Formula	Space group	Method	Remark	Result
Ca4Au3Si	Pmm2	r2SCAN	-	C11 51.4 GPa; C12 44.1 GPa; C13 40.1 GPa; C22 91.8 GPa; C23 40.7 GPa; C33 88.9 GPa
Tm2ReC2	Pnma, #62	r2SCAN	-	C44 60.7 GPa; C55 103 GPa; C66 76.2 GPa
Nb6CoAs2	P-62m	r2SCAN	-	C11 316 GPa; C12 159 GPa; C13 135 GPa; C33 297 GPa; C44 79.2 GPa
MgPd2Ga5	Immm	r2SCAN	elastically unstable	C11 77.9 GPa; C12 67.5 GPa; C13 84.8 GPa; C22 158 GPa; C23 71.7 GPa; C33 154 GPa
La4IrIn	F-43m, #216	r2SCAN	-	C11 72.8 GPa; C12 42.8 GPa; C44 19.7 GPa
Sr2Zn3O5	Immm, #71	r2SCAN	-	C11 176 GPa; C12 63.5 GPa; C13 60.3 GPa; C22 194 GPa; C23 139 GPa; C33 254 GPa
Hf3Zr2P2	C2/m, #12	r2SCAN	-	C11 123 GPa; C12 135 GPa; C13 95.6 GPa; C22 204 GPa; C23 114 GPa; C33 212 GPa
Ag2Au2Zn3	C2/m	r2SCAN	-	C11 146 GPa; C12 109 GPa; C13 85.0 GPa; C22 140 GPa; C23 106 GPa; C33 134 GPa
pyrochlore Hg2Ta2O7	-	r2SCAN	-	C11 276 GPa; C12 128 GPa; C44 88.4 GPa
Rb2SrP2O7	C2/c, #15	r2SCAN	-	C44 18.7 GPa; C55 24.6 GPa; C66 22.3 GPa; C15 -11.6 GPa; C25 10.5 GPa; C35 -4.1 GPa
SrFeCoP2	I-4m2, #119	r2SCAN	-	C11 246 GPa; C12 65.2 GPa; C13 59.6 GPa; C33 124 GPa; C44 49.2 GPa; C66 108 GPa
Sc8Cu2Ga	C2/m, #12	r2SCAN	-	C11 104 GPa; C12 53.3 GPa; C13 44.3 GPa; C22 112 GPa; C23 51.3 GPa; C33 94.6 GPa
Ca2Mn2C3	C2/m, #12	r2SCAN	-	C44 20.7 GPa; C55 64.3 GPa; C66 63.7 GPa; C15 -17.7 GPa; C25 8.5 GPa; C35 -8.1 GPa
Ba2NiTe4O10Cl2	P-1	r2SCAN+U	-	C45 7.6 GPa; C46 -9.0 GPa; C56 -8.8 GPa
ScNi5	P6/mmm, #191	r2SCAN	-	C11 287 GPa; C12 125 GPa; C13 104 GPa; C33 358 GPa; C44 76.6 GPa
HfTeSe4	P2/m, #10	r2SCAN+rVV10	-	C11 30.7 GPa; C12 11.4 GPa; C13 11.7 GPa; C22 107 GPa; C23 24.0 GPa; C33 112 GPa
C10H26O6P2Sn	P-1	r2SCAN+rVV10	-	C44 5.5 GPa; C55 3.5 GPa; C66 12.5 GPa; C14 0.6 GPa; C15 -0.2 GPa; C16 4.4 GPa
YRhIn4Ga	P4/mmm, #123	r2SCAN	-	C11 147 GPa; C12 35.5 GPa; C13 55.5 GPa; C33 134 GPa; C44 41.8 GPa; C66 32.3 GPa
HfCuGe	I4/mmm	r2SCAN	-	C11 247 GPa; C12 116 GPa; C13 79.3 GPa; C33 287 GPa; C44 72.6 GPa; C66 138 GPa
C7H13Cl3HgN2	Cc, #9	r2SCAN+rVV10	-	C11 22.2 GPa; C12 8.3 GPa; C13 7.0 GPa; C22 19.4 GPa; C23 7.3 GPa; C33 14.4 GPa
NbRh4In3	I4/mmm, #139	r2SCAN	-	C11 258 GPa; C12 136 GPa; C13 152 GPa; C33 250 GPa; C44 85.3 GPa; C66 99.1 GPa
CrS2	P-3m1	r2SCAN+rVV10	-	C11 139 GPa; C12 44.4 GPa; C13 27.7 GPa; C33 66.3 GPa; C44 19.0 GPa; C14 -5.9 GPa
Ga2GeV12S24	Imm2, #44	r2SCAN	-	C44 53.6 GPa; C55 54.4 GPa; C66 39.5 GPa
YZr2	Cmcm, #63	r2SCAN	-	C11 124 GPa; C12 48.8 GPa; C13 40.2 GPa; C22 94.3 GPa; C23 47.7 GPa; C33 135 GPa
In2Sn2Bi3	Cmmm, #65	r2SCAN+rVV10	elastically unstable	C11 60.8 GPa; C12 38.1 GPa; C13 35.8 GPa; C22 58.8 GPa; C23 35.5 GPa; C33 87.3 GPa
AgRu2(P2O7)2	P-1, #2	r2SCAN	-	C11 153 GPa; C12 62.6 GPa; C13 60.1 GPa; C22 155 GPa; C23 74.8 GPa; C33 106 GPa
ScNbCu	P4/nmm	r2SCAN	-	C11 162 GPa; C12 63.0 GPa; C13 78.3 GPa; C33 170 GPa; C44 27.8 GPa; C66 76.8 GPa
ZrCoPtZn	F-43m, #216	r2SCAN	-	C11 209 GPa; C12 143 GPa; C44 78.0 GPa
Ti3Cu4Si4	Immm	r2SCAN	-	C44 71.7 GPa; C55 84.2 GPa; C66 115 GPa
SrLaCuRuO6	Pc	r2SCAN	elastically unstable	C11 239 GPa; C12 112 GPa; C13 124 GPa; C22 174 GPa; C23 92.8 GPa; C33 290 GPa
Hf6GaSn	Pm-3	r2SCAN	-	C11 234 GPa; C12 56.5 GPa; C44 45.9 GPa
Y2HfIr4Si3	P-4m2, #115	r2SCAN	-	C11 260 GPa; C12 147 GPa; C13 136 GPa; C33 278 GPa; C44 55.0 GPa; C66 108 GPa